DFT results

r2SCAN0 gives K2Ba2TeO6 (C2/c) a calculated bandgap of 5.46 eV.
DFT-r2SCAN predicts that Sc2RhSn6 (Cmmm) has an orbital-resolved DOS at E_F for Sc 3d (eV⁻¹ per Sc atom) of 0.75, an orbital-resolved DOS at E_F for Rh 4d (eV⁻¹ per Rh atom) of 0.45, an orbital-resolved DOS at E_F for Sn 5s (eV⁻¹ per Sn atom) of 0.042 and an orbital-resolved DOS at E_F for Sn 5p (eV⁻¹ per Sn atom) of 0.32.
DFT-r2SCAN predicts that Mn substituting for Ta in TaS2 (R-3m) (1 in 8) (remark: doubtful: it includes the strain energy of another functional's geometry) has a ΔE_sub of 1.07 eV.
r2SCAN+U predicts that CuFe5O8 (F-43m) (for T = 600 K) has a 50% quantile of the κ_L-weighted phonon frequency distribution of 55 cm-1 and a 90% quantile of the κ_L-weighted phonon frequency distribution of 205 cm-1.